First-principles data

compound & space group & theory & result \\
\hline
Y2IrGe & P21/m & r²SCAN & energy above hull (E$_{hull}$) 22 meV atom⁻¹; cohesive energy E$_c$ 5.75 eV/atom; density of states at the Fermi level 0.70 per eV per atom; bare Sommerfeld coefficient 6.60 mJ/(mol K²); theoretical density 8.20 g cm⁻³; DFT+SOC formation energy -0.933 eV/atom \\
CaCu$_6$Sb$_2$ (calcium copper antimonide) & P4/mmm & r²SCAN & energy above hull (E$_{hull}$) 96 meV atom⁻¹; cohesive energy E$_c$ 3.56 eV/atom; density of states at the Fermi level 0.31 per eV per atom; bare Sommerfeld coefficient 6.48 mJ/(mol K²); theoretical density 7.04 g cm⁻³; DFT+SOC formation energy -0.167 eV/atom \\
MgAlB4 & P6/mmm & r²SCAN & energy above hull (E$_{hull}$) 0.0 meV atom⁻¹; cohesive energy E$_c$ 5.19 eV/atom; density of states at the Fermi level 0.11 per eV per atom; bare Sommerfeld coefficient 1.50 mJ/(mol K²); theoretical density 2.94 g cm⁻³ \\
delafossite EuCuO$_2$ & - & r2SCAN+U & energy above hull (E$_{hull}$) 0.0 meV atom⁻¹; density of states at the Fermi level 0.12 per eV per atom; bare Sommerfeld coefficient 1.16 mJ/(mol K²); theoretical density 6.29 g cm⁻³ \\